| Crystal | Space group | Functional | Remark | Result |
|---|---|---|---|---|
| FePtNi2 intermetallic | Pmmm | r2SCAN | another spin order may be lower | magnetic moment 4.92 μB per formula unit |
| LaRhGa4 intermetallic | Cmcm | r2SCAN | - | total spin moment 0.00 μB/formula unit |